When cubic Am₂Mn₂O₇ (Fd3̄m, #227) is calculated with r2SCAN+U, the E_hull is 46 meV per atom, the electronic density of states at the Fermi level N(EF) is 0.44 per eV per atom, the band value of the electronic specific heat coefficient is 11.4 mJ/(mol K²), the mass density is 9.06 g/cm^3 and the ΔEf with SOC is -2.658 eV atom⁻¹.